{"formula": "La2MgPt4Zn3", "sg": "P-4m2", "xc": "r²SCAN", "colour parameter L*": 77, "CIELAB red-green coordinate a*": 4, "b* (CIELAB color)": 7, "CIE 1976 a,b chroma": 8}
{"formula": "Sn5SbTe4", "sg": "I4/mmm", "xc": "r²SCAN+rVV10", "colour parameter L*": 89, "CIELAB red-green coordinate a*": 4, "b* (CIELAB color)": 0.00, "CIE 1976 a,b chroma": 4}
{"formula": "tetragonal Y₂FeNiC", "sg": "P4/mmm", "xc": "r²SCAN", "colour parameter L*": 75, "CIELAB red-green coordinate a*": -2, "b* (CIELAB color)": 6, "CIE 1976 a,b chroma": 6}
{"formula": "trigonal Ti₃Rh₂Zn", "sg": "P3̄m1", "xc": "r²SCAN", "colour parameter L*": 75, "CIELAB red-green coordinate a*": 5, "b* (CIELAB color)": 1, "CIE 1976 a,b chroma": 5}